Calculated properties

| Formula | Symmetry | Method | Result |
|---|---|---|---|
| Cu | Fm-3m | DFT (r2SCAN) | unit-cell volume 45.89 Å³; number of atoms in the cell 4 |
| tetragonal ordered Zr0.5Ti0.5S2 | P-4m2 | DFT-PBEsol | unit cell volume 112.9 Å³; number of atoms in the cell 6 |